Computed values

Compound & Space group & Method & Inversion energy by HSE06 (negative if inverted) [eV] & Band gap by HSE06 with spin-orbit coupling [eV] & Topological band gap by HSE06 [eV] \\
\hline
Ag2CdSiS4 & I-42m & HSE06 with spin-orbit coupling & 2.23 & 2.10 & 0.00 \\